Computed values

r2SCAN meta-GGA run on WGe2 on InAlAs2(001) finished: specific interfacial energy = 1.40 J/m^2